First-principles data

| formula | symmetry | system | theory | result |
|---|---|---|---|---|
| Ti2SiC | P63/mmc | (10-10) surface | the study of adsorption in BEEF-vdW (on RPBE's structures) | BEEF-vdW ensemble spread of the H* binding energy 0.07 eV |
| Pt3In7 | Im-3m | (111) surface, slab: large | the study of adsorption in BEEF-vdW (on RPBE's structures) | BEEF-vdW ensemble spread of the H* binding energy 0.10 eV; BEEF-vdW ensemble standard deviation of the CH3 adsorption energy 0.19 eV; BEEF-vdW ensemble uncertainty in the adsorption energy difference between H and CH3 0.15 eV |